Simulation summary

Task: estimate the r2SCAN with HSE06 band edges result for antisite Cu on the Li sublattice in LiCuO (space group No. 139) (in the growth environment that most promotes this defect).
Answer: formation energy with Fermi level at valence band top (charge +1) 0.36 eV, formation energy with Fermi level at valence band top (charge 0) 0.38 eV, formation energy with Fermi level at valence band top (charge -1) 2.66 eV and formation energy with Fermi level at valence band top (charge -2) 4.95 eV

Q: What does r2SCAN with HSE06 band edges give for an As vacancy in chalcopyrite GaAlAs2 (in the growth environment that most promotes this defect) (remark: further charges may be stable)?
A: The formation energy with Fermi level at valence band top (charge -3) is 7.65 eV.

Task: estimate the r2SCAN with HSE06 band edges result for N on Se's site in AgCuHgSiSe4 (space group I-4) (in the growth that favours it most).
Answer: formation energy with Fermi level at valence band top (charge +1) 3.85 eV, formation energy with Fermi level at valence band top (charge 0) 3.63 eV and formation energy with Fermi level at valence band top (charge -1) 3.68 eV

Task: estimate the r2SCAN with HSE06 band edges result for Ag vacancy in AgI3O8 (space group Pnc2) (site 2a at 0 0 0, in equilibrium with the phases into which the crystal would decompose) (remark: further charges may be stable).
Answer: formation energy with Fermi level at valence band top (charge 0) 0.85 eV and formation energy with Fermi level at valence band top (charge -1) 1.79 eV

Q: What does r2SCAN with HSE06 band edges give for antisite Na on the K sublattice in KNaS (space group No. 62) (in the growth environment that most promotes this defect)?
A: The formation energy with Fermi level at valence band top (charge 0) is 0.20 eV.

Q: What does r2SCAN+rVV10 with HSE06 band edges give for N incorporated on the O sublattice in C12H6Li2O4 (space group No. 14) (Wyckoff 4e, x = 0.08, y = 0.04, z = 0.69, equilibrated with the competing phases the compound would decompose into)?
A: The formation energy with Fermi level at valence band top (charge +1) is 3.60 eV, the formation energy with Fermi level at valence band top (charge 0) is 2.72 eV and the formation energy with Fermi level at valence band top (charge -1) is 5.40 eV.

Q: What does r2SCAN with HSE06 band edges give for interstitial P in hexagonal Li3P (space group P63/mmc) (in the growth that favours it most) (remark: further charges may be stable)?
A: The formation energy with Fermi level at valence band top (charge +3) is 0.55 eV, the formation energy with Fermi level at valence band top (charge +1) is 1.38 eV, the formation energy with Fermi level at valence band top (charge 0) is 1.98 eV and the formation energy with Fermi level at valence band top (charge -1) is 2.63 eV.

Q: What does r2SCAN with HSE06 band edges give for S incorporated on the F sublattice in BaPbF6 (space group No. 148) (in the growth environment that most promotes this defect) (remark: further charges may be stable)?
A: The formation energy with Fermi level at valence band top (charge +1) is 4.69 eV, the formation energy with Fermi level at valence band top (charge 0) is 8.06 eV and the formation energy with Fermi level at valence band top (charge -1) is 12.17 eV.